CaTi2GeO6 (space group Fm-3m), on the lattice of CaTi2SnO6 by DFT-PBEsol (remark: doubtful) → harmonic mean of the directional hole effective masses 1.293 mₑ
TiCoP (space group Pnma) by DFT-PBE → D_calc 6.24 g/cc, energy above the lowest-energy combination of other phases -170 meV/atom, cohesion energy 5.75 eV per atom, electronic DOS g(E_F) 0.20 per eV per atom